Calculated properties

rutile iridium(IV) oxide | r²SCAN+rVV10 | site-resolved spin magnetic moment of Ir: 0.00 μ_B